[DFT (r2SCAN)] PtPd3 in Cmmm: ρ = 14.26 g/cm^3, average nearest-neighbour interatomic distance = 2.764 Å, cell length a = 5.527 Å, unit cell dimension b = 7.820 Å, length of lattice vector c = 2.772 Å, smallest separation between any platinum atom and another atom = 2.764 Å
[DFT (r2SCAN)] K2Ga3 in I4/mmm: ρ = 3.50 g/cm^3, energy above the convex hull of competing phases = -23 meV atom⁻¹, cohesion energy = 2.28 eV atom⁻¹